Calculated properties

Sc$_{3}$GaO$_{4}$ (space group R3) was studied in r2SCAN meta-GGA, where its net magnetic moment equals 0.01 μB per atom.

MoW$_{3}$O$_{8}$ (space group Pm-3m) was studied in HSE06 hybrid DFT, where its net magnetic moment equals 0.67 μB per atom.

Within PBEsol+SOC, ErIrSi$_{3}$ (space group I4mm) (uniaxial strain ∥ [001]: -0.8%) is found to have a net magnetic moment of 0.48 μB per atom.

Within mBEEF, Ni$_{4}$Cu$_{3}$Ag$_{2}$ (space group Imm2) is found to have a net magnetic moment of 0.27 μB per atom.

La2Ge (space group Pnma) was studied in r2SCAN meta-GGA, where its net magnetic moment equals 0.21 μB per atom.

Within DFT (PBEsol), Co$_{4}$FePtNi$_{12}$ (space group P-1) (+2% axial strain along [100] at fixed cross-section) is found to have a net magnetic moment of 0.98 μB per atom.

Within r2SCAN+rVV10, ScIn$_{3}$Se$_{6}$ (space group R-3m) is found to have a net magnetic moment of 0.00 μB per atom.

Mg$_{4}$B$_{6}$O$_{12}$Te (space group I-43m) was studied in r2SCAN meta-GGA, where its net magnetic moment equals 0.00 μB per atom.

Fe$_{2}$Pt$_{2}$O$_{7}$ (space group P2$_{1}$/c) was studied in r2SCAN+U, where its net magnetic moment equals 0.00 μB per atom.

beta-uranium disilicide (space group P6/mmm) ((10-10) plane strained biaxially by +3%) was studied in r2SCAN meta-GGA, where its net magnetic moment equals 0.72 μB per atom.

Within r2SCAN meta-GGA, Y$_{12}$ZrIn$_{3}$ (space group P4/mmm) is found to have a net magnetic moment of 0.20 μB per atom.

TiVSn$_{2}$S$_{8}$ (space group P2/m) ((001) plane strained biaxially by +1%) was studied in HSE06+D3(BJ), where its net magnetic moment equals 0.08 μB per atom.

Li$_{3}$PtGe$_{2}$ (space group I4$_{1}$/amd) was studied in DFT (PBEsol), where its net magnetic moment equals 0.00 μB per atom.

CuIrBr$_{6}$ (space group C2/m) was studied in rev-vdW-DF2, where its net magnetic moment equals 0.04 μB per atom.

ZrTa$_{3}$Ru$_{4}$ (space group Pmmm) was studied in r2SCAN meta-GGA, where its net magnetic moment equals 0.17 μB per atom.

Within r2SCAN meta-GGA, rubidium beryllium phosphate (space group Pna2$_{1}$) is found to have a net magnetic moment of 0.00 μB per atom.

Within r2SCAN meta-GGA, FeCoC (space group P2$_{1}$2$_{1}$2) (superlattice with 2/2 periodicity) is found to have a net magnetic moment of 0.71 μB per atom.

Sr$_{2}$IrCu (space group R3m) was studied in optB86b-vdW, where its net magnetic moment equals 0.00 μB per atom.

rock-salt zirconium monosulfide (space group Fm-3m) was studied in r2SCAN meta-GGA, where its net magnetic moment equals 0.00 μB per atom.

VCr$_{2}$AlC$_{2}$ (space group P6$_{3}$/mmc) was studied in r2SCAN meta-GGA, where its net magnetic moment equals 0.58 μB per atom.

Within r2SCAN+rVV10, LiPaO$_{3}$ (space group Cmcm) is found to have a net magnetic moment of 0.00 μB per atom.

magnesium indium telluride (space group I-4) was studied in r2SCAN meta-GGA, where its net magnetic moment equals 0.00 μB per atom.

Within HSE06 hybrid DFT, Ho$_{5}$Pt$_{2}$Te$_{2}$ (space group Cmcm) (remark: 4f moments left out) is found to have a net magnetic moment of 0.00 μB per atom.

K$_{2}$PbUSe$_{4}$ (space group P2/m) was studied in r2SCAN+rVV10, where its net magnetic moment equals 0.00 μB per atom.

Within r2SCAN+U, Y$_{2}$FeO$_{5}$ (space group Pnma) is found to have a net magnetic moment of 0.50 μB per atom.

Hf$_{3}$InB$_{5}$ (space group P-6m2) was studied in DFT (PBEsol), where its net magnetic moment equals 0.00 μB per atom.

ZnNiSnO(PO$_{4}$)$_{2}$ (space group Pnma) was studied in r2SCAN+U, where its net magnetic moment equals 0.14 μB per atom.

Within r2SCAN meta-GGA, Ti$_{2}$FeSb$_{3}$ (space group P6$_{3}$/mmc) is found to have a net magnetic moment of 0.00 μB per atom.

CoPd$_{4}$Ga$_{5}$ (space group P4/mmm) was studied in DFT (PBEsol), where its net magnetic moment equals 0.07 μB per atom.

NaCaBiTi3O3F12 (space group Cc) was studied in r2SCANh, where its net magnetic moment equals 0.00 μB per atom.

Within r2SCAN meta-GGA, Sc$_{5}$Si$_{2}$Sb$_{2}$ (space group Cmce) is found to have a net magnetic moment of 0.00 μB per atom.

Rb$_{3}$Ac$_{3}$PuO$_{8}$ (space group R-3m) was studied in r2SCAN+U, where its net magnetic moment equals 0.27 μB per atom.